At the r2SCAN level, monoclinic Sr<sub>3</sub>Mg<sub>2</sub>Sn<sub>4</sub> [#12] shows an electrons per atom (filled shells, Sn 5s) of 1.6, a band centre from the Fermi level (filled shells, Sn 5s) of -7.36 eV, an electrons per atom (filled shells, Sn 5p) of 3.8 and a band centre from the Fermi level (filled shells, Sn 5p) of -2.04 eV.
At the r²SCAN+U level, monoclinic Ca<sub>4</sub>MgNi<sub>3</sub>Si<sub>8</sub>O<sub>24</sub> [#5] shows an energy above hull of 0.0 meV/atom and a density of 3.68 g/cm³.
According to r2SCAN, C14 TiZn<sub>2</sub> [#194] (ISPIN = 1) has a shear modulus of 79.3 GPa and a Young's modulus of 196 GPa.
At the r2SCAN level, stannite silver zinc tin sulfide shows an elastic constant (C11) of 72.1 GPa, an elastic constant (C12) of 55.4 GPa, an elastic constant (C13) of 54.3 GPa, an elastic constant (C33) of 87.1 GPa, an elastic constant (C44) of 23.0 GPa and an elastic constant (C66) of 31.2 GPa.